Mg6GeO8 [Fm-3m, no. 225] by LDA → unit cell volume 585.4 Å³, number of atoms in the cell 60
C16H48Ge4In2P2 [P-1, no. 2] by HSE06+D3 → unit cell volume 748.6 Å³, number of formula units Z 1, volume per atom 10.40 Å³
Li2BaSrBi2 [P-3m1, no. 164] by r²SCAN → unit cell volume 189.0 Å³, number of formula units Z 1
Ca2BiI [R-3m, no. 166] by r²SCAN → unit cell volume (hexagonal axes, Z = 3) 431.4 Å³
α-CTa2 by PET-MAD-S 1.6 (machine-learned potential) → unit cell volume (Z = 1) 41.47 Å³, volume per atom 13.82 Å³
ZrFe2Si2 [I4/mmm, no. 139] by PBEsol → unit cell volume 134.0 Å³, number of atoms in the cell 10
CuAgZnGeSe4 [C2, no. 5] by PBEsol → unit cell volume 365.7 Å³, number of atoms in the cell 16
PbSrSn2O6 [P4mm, no. 99] by SevenNet-0 (machine-learned potential) → unit cell volume 140.9 Å³, number of atoms in the cell 10
ordered Si1.5Ge1.5N4 [R-3m, no. 166] by PBE → unit cell volume (hexagonal axes, 42 atoms) 390.6 Å³
SrLaOsO6 [P-31c, no. 163] by r²SCAN → unit cell volume 280.3 Å³, number of atoms in the cell 18
HfGeSi [Cmcm] by r²SCAN → unit cell volume (12 atoms) 203.9 Å³
Li2NiMn(PO4)2 [P2_1/m, no. 11] by r2SCAN+U → unit cell volume (28 atoms) 288.4 Å³
La4ScIn3O12 [P-1, no. 2] by PBEsol → unit cell volume (20 atoms) 274.5 Å³
AgIn2 [Fm-3m, no. 225] by BEEF-vdW → unit cell volume (Z = 4) 320.4 Å³, volume per atom 26.70 Å³
Pd3PtS8 [C2/m, no. 12] by r²SCAN → unit cell volume 426.3 Å³, number of formula units Z 2, volume per atom 17.76 Å³
hexagonal InGaO3 [P63/mmc] by PET-OMat-S (machine-learned potential) → unit cell volume (10 atoms) 120.1 Å³
ordered Bi2Te2Se0.5S0.5 [P2/m, no. 10] by GFN1-xTB (tight binding) (remark: doubtful: it relaxed to a cell whose proportions differ from the given one's by over 8%) → unit cell volume (10 atoms) 278.0 Å³
TiCo2Al [P4/mmm] by MACE-MPA-0 (machine-learned potential) → unit cell volume 197.7 Å³, number of atoms in the cell 16, volume per atom 12.36 Å³
NiCuAg [Cmcm] by PBEsol → unit cell volume (12 atoms) 153.7 Å³
KYTe2 [R3m] by PET-OMat-S (machine-learned potential) → unit cell volume (hexagonal axes, Z = 3) 437.0 Å³, volume per atom 36.42 Å³
In4Al3As4Sb3 [R3m, no. 160] by PBEsol → unit cell volume (hexagonal axes) 1200 Å³, number of atoms in the cell 42
CuSe3Cl [C2/m, no. 12] by r2SCAN+rVV10 → unit cell volume (20 atoms) 510.2 Å³, volume per atom 25.51 Å³
Li2Mo4O4(OH)N3 [C2/m, no. 12] by r2SCANh → unit cell volume 576.0 Å³, number of formula units Z 4, volume per atom 9.600 Å³
LuTc2AlC [Cmcm] by r²SCAN → unit cell volume 304.2 Å³, number of formula units Z 4
Heusler MnCo2Ge by PBEsol → unit cell volume 182.1 Å³, number of formula units Z 4
Cs3Te2S [C2/m] by r2SCAN+rVV10 → unit cell volume 1127 Å³, number of atoms in the cell 24
thallium vanadium sulfide (Tl3VS4) [I-43m, no. 217] by r2SCAN-L → unit cell volume (16 atoms) 442.6 Å³
W3SnSe8 [P-6m2, no. 187] by GFN1-xTB (tight binding) (remark: doubtful: it relaxed to a cell whose proportions differ from the given one's by over 8%) → unit cell volume (12 atoms) 228.2 Å³, volume per atom 19.02 Å³
Mg3RuNi2In3 [P-62m, no. 189] by MACE-MPA-0 (machine-learned potential) → unit cell volume 160.2 Å³, number of formula units Z 1
LiSnP [P4/nmm, no. 129] by r²SCAN → unit cell volume 133.4 Å³, number of formula units Z 2
Sr4SiP4 [P-43n, no. 218] by r2SCAN+rVV10 → unit cell volume (Z = 8) 1909 Å³
3R-WS2 [R3m] by LDA → unit cell volume (hexagonal axes, Z = 3) 153.6 Å³